Calculated properties

Compound; Symmetry; Method; Remark; Total magnetic moment [μB/formula unit]
Zn2TeO5; C2/c; r²SCAN; -; 0.00
HfLu4S8; C2/m, no. 12; r2SCAN+D4; -; 0.00
LiLa2NbO6; R-3; r²SCAN; -; 0.00
CaTi2O4-type magnesium chromite; -; BLYP; in its own antiferromagnetic order; 0.00
C2MgNaO6; R-3, no. 148; r²SCAN; -; 1.0
Ca2O4V; Pbca, no. 61; HSE06; -; 0.00
SiZr6; I4/mcm, no. 140; r²SCAN; -; 0.00
cubic perovskite BaSiO3; Pm-3m; r2SCAN0; -; 0.00
Zr3W2Ir3; P63/mcm; PBE; -; 0.00
MnRu3Ta2; P4/mmm, no. 123; PBEsol; other calculations of this phase find no net moment; 4.37
Al2Ge2MgMn3; P-4m2, no. 115; r²SCAN; -; 3.72
CrMnSiV2; R3m, no. 160; r²SCAN; -; 0.00